{"formula": "CaRh₆As₄", "sg": "P6̄m2, hexagonal", "xc": "r2SCAN", "perceptual lightness L*": 77, "CIELAB red-green coordinate a*": -2, "b* coordinate in CIELAB colour space": -1, "CIELAB chroma C*": 2}
{"formula": "ZrBi₂", "sg": "I4/mcm, tetragonal", "xc": "r2SCAN+rVV10", "perceptual lightness L*": 80, "CIELAB red-green coordinate a*": 1, "b* coordinate in CIELAB colour space": 2, "CIELAB chroma C*": 2}
{"formula": "GaNb₂Te₄", "sg": "C2/m, monoclinic", "xc": "r2SCAN+rVV10", "perceptual lightness L*": 70, "CIELAB red-green coordinate a*": -1, "b* coordinate in CIELAB colour space": -2, "CIELAB chroma C*": 2}
{"formula": "Mg2InGa6", "sg": "Immm", "xc": "r2SCAN", "perceptual lightness L*": 87, "CIELAB red-green coordinate a*": -1, "b* coordinate in CIELAB colour space": -2, "CIELAB chroma C*": 2}
{"formula": "Pa", "sg": "Fm-3m", "xc": "r2SCAN", "perceptual lightness L*": 87, "CIELAB red-green coordinate a*": 0.00, "b* coordinate in CIELAB colour space": 0.00, "CIELAB chroma C*": 0.00}
{"formula": "La₂PtZn₅", "sg": "Cmcm, orthorhombic", "xc": "r2SCAN", "perceptual lightness L*": 82, "CIELAB red-green coordinate a*": 1, "b* coordinate in CIELAB colour space": 8, "CIELAB chroma C*": 8}
{"formula": "HfPd₈Zn₂", "sg": "C2/m, monoclinic", "xc": "r2SCAN", "perceptual lightness L*": 80, "CIELAB red-green coordinate a*": 1, "b* coordinate in CIELAB colour space": 2, "CIELAB chroma C*": 2}
{"formula": "Y₂PtAs₂", "sg": "P6₃mc, hexagonal", "xc": "r2SCAN", "perceptual lightness L*": 69, "CIELAB red-green coordinate a*": 8, "b* coordinate in CIELAB colour space": 0.00, "CIELAB chroma C*": 8}
{"formula": "Ti₂ZnAl₃", "sg": "Cmmm, orthorhombic", "xc": "r2SCAN", "perceptual lightness L*": 79, "CIELAB red-green coordinate a*": -2, "b* coordinate in CIELAB colour space": 7, "CIELAB chroma C*": 7}
{"formula": "Ba₃Mg₄Au₄", "sg": "I4̄3m, cubic", "xc": "r2SCAN", "perceptual lightness L*": 82, "CIELAB red-green coordinate a*": 3, "b* coordinate in CIELAB colour space": -1, "CIELAB chroma C*": 3}
{"formula": "Pd₃Cu₂Zn₄", "sg": "C2/m, monoclinic", "xc": "r2SCAN", "perceptual lightness L*": 84, "CIELAB red-green coordinate a*": 3, "b* coordinate in CIELAB colour space": 13, "CIELAB chroma C*": 13}
{"formula": "HfGaAl", "sg": "Imma, orthorhombic", "xc": "r2SCAN", "perceptual lightness L*": 81, "CIELAB red-green coordinate a*": 0.00, "b* coordinate in CIELAB colour space": 2, "CIELAB chroma C*": 2}
{"formula": "Ca₂Pd₃Bi₂", "sg": "C2/m, monoclinic", "xc": "r2SCAN", "perceptual lightness L*": 74, "CIELAB red-green coordinate a*": 3, "b* coordinate in CIELAB colour space": 1, "CIELAB chroma C*": 3}
{"formula": "Th₂CH₂", "sg": "P3̄m1, trigonal", "xc": "r2SCAN", "perceptual lightness L*": 67, "CIELAB red-green coordinate a*": 5, "b* coordinate in CIELAB colour space": 11, "CIELAB chroma C*": 12}
{"formula": "Sr₂RhPdSn₄", "sg": "Amm2, orthorhombic", "xc": "r2SCAN", "perceptual lightness L*": 71, "CIELAB red-green coordinate a*": 2, "b* coordinate in CIELAB colour space": -2, "CIELAB chroma C*": 2}
{"formula": "Ba4IrAuBr2", "sg": "P2/m", "xc": "r2SCAN+rVV10", "perceptual lightness L*": 55, "CIELAB red-green coordinate a*": 5, "b* coordinate in CIELAB colour space": -6, "CIELAB chroma C*": 8}